Q: What does r²SCAN give for triclinic NaMg$_3$AlMo$_5$O$_{20}$ (P$\bar{1}$)?
A: The electric field gradient V$_{zz}$ at Na is 1.08 ×10²¹ V/m², the η$_Q$(Na) is 0.46, the magnitude of e²qQ/h at the Na site is 2.72 MHz, the highest NQR transition frequency for Na is 1.41 MHz, the electric field gradient V$_{zz}$ at Al is -1.27 ×10²¹ V/m² and the η$_Q$(Al) is 0.73.

Q: What does r²SCAN give for orthorhombic ZrNiAl (Pnma)?
A: The electric field gradient V$_{zz}$ at Zr is 5.93 ×10²¹ V/m², the η$_Q$(Zr) is 0.41, the magnitude of e²qQ/h at the Zr site is 25.2 MHz, the highest NQR transition frequency for Zr is 7.34 MHz, the electric field gradient V$_{zz}$ at Ni is 3.50 ×10²¹ V/m² and the η$_Q$(Ni) is 0.75.

Task: estimate the r²SCAN result for Sc8C3NS3 (R-3m).
Answer: electric field gradient V$_{zz}$ at C 0.34 ×10²¹ V/m², η$_Q$(C) 0.28, electric field gradient V$_{zz}$ at N 0.04 ×10²¹ V/m², electric field gradient V$_{zz}$ at S -1.89 ×10²¹ V/m², η$_Q$(S) 0.27 and magnitude of e²qQ/h at the S site 3.18 MHz

Task: estimate the r²SCAN result for orthorhombic AgHf$_2$TeO$_8$ (Cmmm).
Answer: electric field gradient V$_{zz}$ at Ag 12.0 ×10²¹ V/m², η$_Q$(Ag) 0.22, electric field gradient V$_{zz}$ at Hf 21.5 ×10²¹ V/m², η$_Q$(Hf) 0.28, magnitude of e²qQ/h at the Hf site 1754 MHz and highest NQR transition frequency for Hf 373 MHz

Task: estimate the r²SCAN result for VRh4Pt4 (I4/mmm).
Answer: electric field gradient V$_{zz}$ at V -0.04 ×10²¹ V/m², η$_Q$(V) 0.00, magnitude of e²qQ/h at the V site 0.051 MHz, highest NQR transition frequency for V 0.011 MHz and electric field gradient V$_{zz}$ at Rh 1.10 ×10²¹ V/m²

Q: What does r²SCAN give for orthorhombic BaSi$_6$ (Cmcm)?
A: The electric field gradient V$_{zz}$ at Ba is 3.72 ×10²¹ V/m², the η$_Q$(Ba) is 0.97, the magnitude of e²qQ/h at the Ba site is 21.2 MHz and the highest NQR transition frequency for Ba is 12.1 MHz.

Task: estimate the r²SCAN result for DyTi2Ga4 (I4/mmm).
Answer: electric field gradient V$_{zz}$ at Ti -2.41 ×10²¹ V/m², η$_Q$(Ti) 0.00, magnitude of e²qQ/h at the Ti site 14.4 MHz, highest NQR transition frequency for Ti 3.09 MHz, electric field gradient V$_{zz}$ at Ga -6.46 ×10²¹ V/m² and η$_Q$(Ga) 0.39

Task: estimate the r2SCAN+rVV10 result for orthorhombic BaCeCuTeSe$_2$ (Cmcm).
Answer: electric field gradient V$_{zz}$ at Ba -4.55 ×10²¹ V/m², η$_Q$(Ba) 0.60, magnitude of e²qQ/h at the Ba site 25.9 MHz, highest NQR transition frequency for Ba 13.7 MHz, electric field gradient V$_{zz}$ at Cu -1.25 ×10²¹ V/m² and η$_Q$(Cu) 0.78

Task: estimate the r²SCAN result for orthorhombic Sr$_2$GaTiS$_5$ (Cmc2$_1$).
Answer: electric field gradient V$_{zz}$ at Ga -4.64 ×10²¹ V/m², η$_Q$(Ga) 0.72, magnitude of e²qQ/h at the Ga site 19.2 MHz, highest NQR transition frequency for Ga 10.4 MHz, electric field gradient V$_{zz}$ at Ti 6.34 ×10²¹ V/m² and η$_Q$(Ti) 0.17

Task: estimate the r²SCAN result for tetragonal Ca2RuInN (#123).
Answer: electric field gradient V$_{zz}$ at N -4.57 ×10²¹ V/m², η$_Q$(N) 0.00, magnitude of e²qQ/h at the N site 2.26 MHz and highest NQR transition frequency for N 1.70 MHz

Task: estimate the r2SCAN+rVV10 result for tetragonal Rb$_2$Li$_2$TiSe$_4$ (P4$_2$/mcm).
Answer: electric field gradient V$_{zz}$ at Rb -0.50 ×10²¹ V/m², η$_Q$(Rb) 0.82, magnitude of e²qQ/h at the Rb site 1.62 MHz, highest NQR transition frequency for Rb 0.896 MHz, electric field gradient V$_{zz}$ at Li 0.052 ×10²¹ V/m² and η$_Q$(Li) 0.67

Task: estimate the r²SCAN result for tetragonal SrCr$_2$P$_2$ (I4/mmm).
Answer: electric field gradient V$_{zz}$ at Sr -2.66 ×10²¹ V/m², η$_Q$(Sr) 0.00, magnitude of e²qQ/h at the Sr site 19.6 MHz, highest NQR transition frequency for Sr 3.27 MHz, electric field gradient V$_{zz}$ at Cr 2.94 ×10²¹ V/m² and η$_Q$(Cr) 0.00

Q: What does r²SCAN give for YOF (Pnma)?
A: The electric field gradient V$_{zz}$ at Y is 7.95 ×10²¹ V/m², the η$_Q$(Y) is 0.81, the electric field gradient V$_{zz}$ at O is 0.63 ×10²¹ V/m², the η$_Q$(O) is 0.96, the magnitude of e²qQ/h at the O site is 0.390 MHz and the highest NQR transition frequency for O is 0.104 MHz.

Task: estimate the r²SCAN result for tetragonal CaScZrPt$_2$ (I$\bar{4}$m2).
Answer: electric field gradient V$_{zz}$ at Ca 1.79 ×10²¹ V/m², η$_Q$(Ca) 0.00, magnitude of e²qQ/h at the Ca site 1.77 MHz, highest NQR transition frequency for Ca 0.379 MHz, electric field gradient V$_{zz}$ at Sc 3.23 ×10²¹ V/m² and η$_Q$(Sc) 0.00

Task: estimate the r²SCAN result for tetragonal Ca$_2$Rh$_3$IrP$_4$ (P$\bar{4}$m2).
Answer: electric field gradient V$_{zz}$ at Ca 0.31 ×10²¹ V/m², η$_Q$(Ca) 0.71, magnitude of e²qQ/h at the Ca site 0.304 MHz and highest NQR transition frequency for Ca 0.062 MHz

Q: What does r²SCAN give for tetragonal Ba$_2$RhAu$_3$In$_4$ (P$\bar{4}$m2)?
A: The electric field gradient V$_{zz}$ at Ba is 0.82 ×10²¹ V/m², the magnitude of e²qQ/h at the Ba site is 4.67 MHz, the highest NQR transition frequency for Ba is 2.34 MHz, the electric field gradient V$_{zz}$ at Rh is 2.42 ×10²¹ V/m² and the η$_Q$(Rh) is 0.00.